{"formula": "Cd3STe2", "sg": "Imm2", "xc": "HSE06", "remark": "without LO-TO splitting", "maximum zone-center phonon frequency (no LO-TO splitting) [cm-1]": 260}
{"formula": "YScP2", "sg": "R-3m", "xc": "r2SCAN", "remark": "without LO-TO splitting", "maximum zone-center phonon frequency (no LO-TO splitting) [cm-1]": 326}
{"formula": "tetragonal SrLa2S2H4", "sg": "I4/mmm", "xc": "PBEsol+D3(BJ)+SOC", "remark": "without LO-TO splitting", "maximum zone-center phonon frequency (no LO-TO splitting) [cm-1]": 1057}
{"formula": "tetragonal In4P3Sb", "sg": "I-42m", "xc": "PET-OMat-S (machine-learned potential)", "remark": "without LO-TO splitting", "maximum zone-center phonon frequency (no LO-TO splitting) [cm-1]": 302}
{"formula": "rhombohedral AgSbF6 (silver(I) hexafluoroantimonate)", "sg": "R-3", "xc": "HSE06", "remark": "without LO-TO splitting", "maximum zone-center phonon frequency (no LO-TO splitting) [cm-1]": 636}
{"formula": "Ge5Si3", "sg": "Amm2", "xc": "GFN1-xTB (tight binding)", "remark": "without LO-TO splitting", "maximum zone-center phonon frequency (no LO-TO splitting) [cm-1]": 404}
{"formula": "BNbO4", "sg": "I-4", "xc": "vdW-DF3-opt1", "remark": "without LO-TO splitting", "maximum zone-center phonon frequency (no LO-TO splitting) [cm-1]": 1090}
{"formula": "orthorhombic Mg2ZnF6", "sg": "Pnnm", "xc": "r2SCAN", "remark": "without LO-TO splitting", "maximum zone-center phonon frequency (no LO-TO splitting) [cm-1]": 572}